- Ca2EuSbO6 in Pc: hybrid DFT (HSE06) calculated VBM–CBM gap 3.15 eV
- SrTeS3 in P2_12_12_1: hybrid DFT (HSE06) calculated VBM–CBM gap 2.08 eV
- MgLa2TaO6 in R-3: LAK (remark: doubtful: a missing or small moment may come from starting with too little spin, or none) calculated VBM–CBM gap 0.00 eV
- Zn3BeSe4 in P-43m: hybrid DFT (HSE06) calculated VBM–CBM gap 2.99 eV
- In2GaAsPSb in Cm: HISS calculated VBM–CBM gap 0.88 eV
- LaAu3Zn5 in P4mm: DFT (r2SCAN) calculated VBM–CBM gap 0.00 eV
- chalcopyrite-type ZnSnSb2, -0.75% isotropic strain within the (110) plane: GAM calculated VBM–CBM gap 0.00 eV [experiment: unstrained ZnSnSb2 (chalcopyrite, I-42d): band gap 0.4 eV]
- CaMnSn in P4/nmm: hybrid DFT (HSE06) calculated VBM–CBM gap 0.48 eV
- TiNbNi in Fmmm: HSE12+SOC calculated VBM–CBM gap 0.00 eV
- Li2MoO3(TeO3) in P2_1/c, with r2SCAN cell and atomic positions: B3LYP calculated VBM–CBM gap 4.63 eV
- AlBAs2 in P-4m2, uniaxially strained by +1.6% along [001]: TPSSh calculated VBM–CBM gap 1.17 eV
- La4O4ICl3 in P4mm: r2SCAN+rVV10 calculated VBM–CBM gap 3.89 eV
- Sc2Ga3AlN6 in C2/m: GW (G0W0@PBEsol) calculated VBM–CBM gap 2.90 eV
- Ti4CoIr3Ge4 in Pm: DFT (r2SCAN) calculated VBM–CBM gap 0.00 eV
- La3GaO in P4/mmm: hybrid DFT (HSE06) calculated VBM–CBM gap 0.00 eV
- HfNi2ZnSb2 in I-42d: hybrid DFT (HSE06) calculated VBM–CBM gap 0.00 eV